Computed values

Zr5Ru4Pd (P4/mmm) was studied in DFT-r2SCAN, where its field gradient Vzz (Pd) equals -2.56 ×10²¹ V/m², its field gradient's asymmetry (Pd) equals 0.00, its quadrupole coupling size (Pd) equals 40.9 MHz and its highest NQR line (Pd) equals 12.3 MHz.